Calculated properties

r2SCAN meta-GGA predicts that Re2S2TeSe [P-4m2, No. 115] (2 + 2 superlattice) (remark: doubtful: the gap is so narrow that the bands may be inverted) has a CBM effective mass of 0.39 m_e.
r2SCAN meta-GGA gives NdYCrN4 [P21/m] a CBM effective mass of 1.60 m_e.